DFT results

formula  symmetry  system  method  theoretical E$_g$ (direct) [eV]
Ga$_4$In$_2$PAs$_5$  Pmm2, orthorhombic  -1.2% uniaxial strain along [001]  evGW0@PBEsol  0.997
ordered CsSr$_{0.5}$Ca$_{0.5}$Cl$_3$  Fm$\bar{3}$m, cubic  -  PBEsol+D3  4.965